DFT results

Formula	Symmetry	Method	Remark	Result
La2Co2S5	Pnma	r2SCAN+rVV10	-	volume of the unit cell 731.5 Å³; number of atoms in the cell 36
rutile tungsten dioxide	P42/mnm, no. 136	DFT-PBE	-	volume of the unit cell 67.43 Å³; number of formula units Z 2
Br3 Cs1 V1	P63/mmc, no. 194	r2SCAN+U	-	volume of the unit cell 325.0 Å³; number of formula units Z 2
Bi2 S1 Y3	P-3m1, no. 164	r2SCAN+rVV10	-	volume of the unit cell (Z = 1) 164.8 Å³; volume per atom 27.47 Å³
CdI2-type tin diselenide	-	PET-OMat-S+D3(BJ) (machine-learned potential)	-	volume of the unit cell (3 atoms) 77.15 Å³
Cs6 F23 Te4 Tl2 Y1	P-1, no. 2	r2SCAN+rVV10	-	volume of the unit cell 792.7 Å³; number of atoms in the cell 36
B2 potassium hydride	-	SevenNet-l3i5+D3(BJ) (machine-learned potential)	-	volume of the unit cell (Z = 1) 39.42 Å³
calcium cyanamide (CaCN2)	I4/mcm, no. 140	DFT-r2SCAN	-	volume of the unit cell 193.6 Å³; number of formula units Z 4; volume per atom 12.10 Å³
Al3 B1 C3	P63/mmc, no. 194	DFT-HSE06	-	volume of the unit cell 158.8 Å³; number of formula units Z 2
CuInTeS	I212121	r2SCAN+rVV10	-	volume of the unit cell (Z = 4) 402.4 Å³; volume per atom 25.15 Å³
gold(I) sulfide (Au2S)	Pn-3m, no. 224	PET-OMat-S (machine-learned potential)	-	volume of the unit cell (6 atoms) 150.1 Å³
MnMoO4	R-3	r2SCAN+U+rVV10	-	volume of the unit cell (hexagonal axes, 36 atoms) 511.6 Å³
Cs1 I6 In2 Tl3	C2/m, no. 12	r2SCAN+rVV10	-	volume of the unit cell (24 atoms) 1053 Å³
Sc5Cr	Cmmm	DFT-PBEsol	not the ground state	volume of the unit cell 258.4 Å³; number of formula units Z 2; volume per atom 21.54 Å³
Ba1 Bi1 In1	P63/mmc, no. 194	WC	-	volume of the unit cell (6 atoms) 220.0 Å³; volume per atom 36.67 Å³
Br6 Cs2 Fe1 V1	Fm-3m, no. 225	r2SCAN+U	-	volume of the unit cell (Z = 4) 1230 Å³
Cd2 S2 Se3 Zn3	Imm2, no. 44	PET-OMat-S (machine-learned potential)	-	volume of the unit cell (20 atoms) 490.1 Å³
Hf1 Te4 Ti1	I-4m2, no. 119	DFT (LDA)	-	volume of the unit cell 325.9 Å³; number of formula units Z 2
Pt1 Se4 W1	P21/m, no. 11	r2SCAN+rVV10	-	volume of the unit cell (12 atoms) 257.5 Å³; volume per atom 21.46 Å³
Au1 La1 Pb1	P63mc, no. 186	DFT-r2SCAN	-	volume of the unit cell 164.0 Å³; number of formula units Z 2
Ca3 Pb1 Sn2 Te6	C2/m, no. 12	r2SCANh+SOC	-	volume of the unit cell (Z = 2) 788.1 Å³
Mg1 O6 Si2 Zn1	I222, no. 23	DFT-PBEsol	-	volume of the unit cell 562.6 Å³; number of formula units Z 4; volume per atom 14.06 Å³
Ba1 S1 Sr1 Te1	R3m, no. 160	PET-MAD-S 1.6 (machine-learned potential)	-	volume of the unit cell (hexagonal axes, 12 atoms) 419.6 Å³; volume per atom 34.97 Å³
Fe1 Nb1 Sc1 Si2	C2/m, no. 12	DFT-PBEsol	-	volume of the unit cell (20 atoms) 297.7 Å³
Ba3Ag9Ga2	Immm	DFT-r2SCAN	-	volume of the unit cell 674.0 Å³; number of formula units Z 2; volume per atom 24.07 Å³
Cd7 Mg1 Se1 Te7	Pmm2, no. 25	DFT-r2SCAN	-	volume of the unit cell 546.9 Å³; number of formula units Z 1
Ba4Bi2As	C2/m	r2SCAN+rVV10	-	volume of the unit cell 569.1 Å³; number of formula units Z 2
Co4 Ni1	I4/m, no. 87	DFT-PBEsol	-	volume of the unit cell (Z = 2) 104.0 Å³; volume per atom 10.40 Å³
La1 Na1 O3 Pd1	C2/m, no. 12	DFT-r2SCAN	-	volume of the unit cell 340.6 Å³; number of formula units Z 4
Al3 Cu1 Ti4	R3m, no. 160	DFT-r2SCAN	-	volume of the unit cell (hexagonal axes, Z = 3) 384.6 Å³; volume per atom 16.02 Å³
palladium monogermanide (PdGe)	P4/nmm, no. 129	DFT-r2SCAN	-	volume of the unit cell 62.84 Å³; number of formula units Z 2; volume per atom 15.71 Å³
Ta1 Ti2	P-1, no. 2	DFT-r2SCAN	-	volume of the unit cell 105.6 Å³; number of formula units Z 2; volume per atom 17.60 Å³